Simulation summary

zircon-type scandium phosphate (space group I41/amd, #141), at 300 kelvin
functional: DFT (r2SCAN)
a-axis lattice thermal conductivity: 14 W m-1 K-1
b-direction phonon thermal conductivity kph: 14 W m-1 K-1
κL,c: 22 W m-1 K-1

Mg2CdO3 (magnesium cadmium oxide) (space group Cc, #9), at 600 kelvin
functional: DFT (r2SCAN)
a-axis lattice thermal conductivity: 8.0 W m-1 K-1
b-direction phonon thermal conductivity kph: 6.1 W m-1 K-1
κL,c: 8.2 W m-1 K-1

HgBeTe2 (mercury beryllium telluride) (space group Cm, #8), at 300 kelvin
functional: r²SCAN+rVV10
phononic part of the thermal conductivity: 1.6 W m-1 K-1
monoisotopic lattice thermal conductivity: 1.6 W m-1 K-1
lattice thermal conductivity at a crystallite size of 100 nm: 1.0 W m-1 K-1
lattice thermal diffusivity: 1.2 mm²/s
CV per unit volume: 1.36 MJ/(m³ K)
Cv-weighted anharmonic phonon linewidth as % of frequency: 3.0

Y2Te3 (yttrium(III) telluride) (space group Fddd, #70), at 600 kelvin
functional: r²SCAN+rVV10
phononic part of the thermal conductivity: 1.5 W m-1 K-1
monoisotopic lattice thermal conductivity: 1.5 W m-1 K-1
lattice thermal conductivity at a crystallite size of 100 nm: 1.0 W m-1 K-1
lattice thermal diffusivity: 1.2 mm²/s
CV per unit volume: 1.19 MJ/(m³ K)
Cv-weighted anharmonic phonon linewidth as % of frequency: 2.3